DFT results

crystal; symmetry; functional; volume of the unit cell [Å³]; number of atoms in the cell; volume per atom [Å³]
cubic ScFe2In; #225; SevenNet-0 (machine-learned potential); 249.0; 16; 15.56